First-principles data

Within PET-OMat-S (machine-learned potential), Hf<sub>3</sub>RuN<sub>4</sub> (space group R-3m) is found to have a unit cell volume (hexagonal axes, 24 atoms) of 266.4 Å³.

Within r2SCAN, Sb2GaP2As (space group P3m1) (remark: doubtful: it relaxed to a cell whose proportions differ from the given one's by over 8%) is found to have a unit cell volume of 181.2 Å³ and a number of formula units Z of 1.

Within PET-MAD-S 1.6 (machine-learned potential), Ge<sub>3</sub>Sn (space group P-4m2) is found to have a unit cell volume of 104.0 Å³ and a number of formula units Z of 1.

γ-CuI (space group F-43m) was studied in r2SCAN, where its unit cell volume equals 218.2 Å³, its number of formula units Z equals 4 and its volume per atom equals 27.27 Å³.

Cu<sub>2</sub>PSe<sub>4</sub> (space group I-42m) was studied in r2SCAN, where its unit cell volume equals 315.6 Å³ and its number of formula units Z equals 2.

Within r2SCAN+rVV10, As<sub>2</sub>TeS (space group Imm2) is found to have a unit cell volume (16 atoms) of 432.6 Å³.

Within PET-MAD-S 1.6 (machine-learned potential), Ag<sub>7</sub>In (space group Fm-3m) is found to have a unit cell volume of 574.8 Å³, a number of formula units Z of 4 and a volume per atom of 17.96 Å³.

Within r2SCAN0, SrNi2F6 (space group P-31m) is found to have a unit cell volume of 123.2 Å³, a number of formula units Z of 1 and a volume per atom of 13.69 Å³.

Within HSE06+D3, SbAsTe<sub>3</sub> (space group R3m) is found to have a unit cell volume (hexagonal axes) of 418.6 Å³ and a number of formula units Z of 3.

P2O3F4 (space group Pcca) was studied in HSE06+D3, where its unit cell volume equals 511.6 Å³ and its number of atoms in the cell equals 36.

Cs<sub>4</sub>LuSc<sub>3</sub>O<sub>8</sub> (space group P2<sub>1</sub>2<sub>1</sub>2<sub>1</sub>) was studied in r2SCAN, where its unit cell volume (Z = 4) equals 1346 Å³.

CdGa4P4Se (space group Cm) was studied in r2SCAN, where its unit cell volume equals 432.7 Å³ and its number of atoms in the cell equals 20.

Within PET-OMat-S+D3(BJ) (machine-learned potential), K₂ThI₆ (space group P3̄1m) is found to have a unit cell volume of 426.3 Å³ and a number of atoms in the cell of 9.

RbSrRu<sub>4</sub>As<sub>4</sub> (space group P4/mmm) was studied in r2SCAN, where its unit cell volume equals 214.2 Å³ and its number of formula units Z equals 1.

Within r2SCAN+rVV10, TiTaTe<sub>4</sub> (space group P2/m) is found to have a unit cell volume (6 atoms) of 164.5 Å³ and a volume per atom of 27.41 Å³.

Within r2SCAN, Au<sub>2</sub>SiS<sub>3</sub> (space group Cmc2<sub>1</sub>) is found to have a unit cell volume of 573.5 Å³ and a number of atoms in the cell of 24.